compound, symmetry, method, result
L12 ScRh3, -, HSE06, volume of the unit cell (Z = 1) 58.56 Å³
ordered Ga0.5Al0.5BAsP, Pm, HSE06, unit cell volume (8 atoms) 135.7 Å³
r-TiAl2, -, r2SCAN, unit cell volume 376.8 Å³; number of atoms in the cell 24; volume per atom 15.70 Å³
C3 Nb1 Ta1 Ti1, I4mm, PBE, unit-cell volume (Z = 2) 131.0 Å³
Li1 Nd2 O6 Os1, P21/c, r2SCAN, cell volume (20 atoms) 242.6 Å³; volume per atom 12.13 Å³
Au2 Cu1 In2 Sn1, P-4m2, r²SCAN-L, cell volume V 136.3 Å³; number of formula units Z 1; volume per atom 22.72 Å³
Ga4PAs2Sb, I-4, PET-OMat-S (machine-learned potential), unit-cell volume 391.8 Å³; number of formula units Z 2; volume per atom 24.49 Å³
Mg3 Pr1, Fm-3m, PBEsol, cell volume 396.1 Å³; number of atoms in the cell 16
Co1 Ni4 Pt1, P2/m, r²SCAN+rVV10, cell volume (Z = 1) 68.27 Å³; volume per atom 11.38 Å³
Ba1 In1 O3, Pm-3m, SOGGA, unit-cell volume 73.79 Å³; number of atoms in the cell 5
LiNiGe2, Cmcm, PBE, conventional cell volume (Z = 4) 241.6 Å³
Au1 Hf1 Pd1 Pt1, F222, vdW-DF2, cell volume 294.9 Å³; number of atoms in the cell 16
zircon-type LuVO4, I41/amd, PBEsol, cell volume V 304.7 Å³; number of formula units Z 4
T′-samarium cuprate, I4/mmm, PBEsol, unit cell volume (Z = 2) 175.9 Å³
Al5P3Sb2, R3m, PET-OMAD-S (machine-learned potential), "conventional cell volume (hexagonal axes, 30 atoms) 707.5 Å³"
Ni2FeCl6, P42/mnm, r²SCAN+U, volume of the conventional unit cell 363.1 Å³; number of atoms in the cell 18; volume per atom 20.17 Å³